{"compound": "LiMgAl4", "space_group": "F-43m, cubic", "method": "MACE-MPA-0 (machine-learned potential)", "formation energy [eV per atom]": -0.03}
{"compound": "Sr2La4Mg2RuO12", "space_group": "P4/nmm", "method": "r2SCAN", "formation energy [eV per atom]": -3.07}